Simulation summary

Calculations on TlAgF6 (P4/mnc) with r²SCAN yield a total magnetic moment per formula unit of 0.00 μB.
Calculations on half-Heusler HoNiBi with HSE (remark: other calculations of this phase find no net moment) yield a total magnetic moment per formula unit of 3.63 μB.